Simulation summary

Hf3RhCu2 (P4/mmm, tetragonal) / DFT (PBEsol) / cell volume V (Z = 1) 99.21 Å³ / volume per atom 16.53 Å³
Mo16Co15Ga16 (I-43m, cubic) / r2SCAN meta-GGA / cell volume V 1376 Å³ / number of atoms in the cell 94
BaMg2O3 (C2/m, monoclinic) / r2SCAN meta-GGA / cell volume V 379.0 Å³ / number of atoms in the cell 24
NaNCO (R3m) / DFT (PBE) / cell volume V (hexagonal axes) 178.4 Å³ / number of formula units Z 3
Sc4HfAs5 (Immm, orthorhombic) / r2SCAN meta-GGA / cell volume V (20 atoms) 405.0 Å³
Ag2HgGeTeS3 (Cm, monoclinic) / r2SCAN+rVV10 / cell volume V (Z = 2) 390.2 Å³
Li2YTe2F (Cmmm, orthorhombic) / DFT (PBEsol) / cell volume V (Z = 2) 313.5 Å³ / volume per atom 26.13 Å³
TiSnO4 (P-421m) / r2SCAN meta-GGA / cell volume V 135.1 Å³ / number of formula units Z 2
CuSc3N2S2 (P-4m2, tetragonal) / DFT (PBEsol) / cell volume V 131.0 Å³ / number of atoms in the cell 8
Sr2NCl (R-3m, rhombohedral) / PBE+D4 / cell volume V (hexagonal axes) 276.5 Å³ / number of formula units Z 3 / volume per atom 23.04 Å³
Mn4AgC2As (P-6m2, hexagonal) / BEEF-vdW / cell volume V 95.44 Å³ / number of atoms in the cell 8 / volume per atom 11.93 Å³
2H-MoSe2 / rev-vdW-DF2 / cell volume V 122.9 Å³ / number of formula units Z 2
CsRb3NaH5 (P4/nmm, tetragonal) / r2SCAN+rVV10 / cell volume V (40 atoms) 994.0 Å³
tetragonal GeP / DFT (PBEsol) / cell volume V (Z = 2) 70.22 Å³
AlBNP (P3m1) / DFT-LDA / cell volume V (Z = 1) 44.65 Å³
BiNbO4 (Pnna, orthorhombic) / DFT (PBEsol) / cell volume V 331.4 Å³ / number of formula units Z 4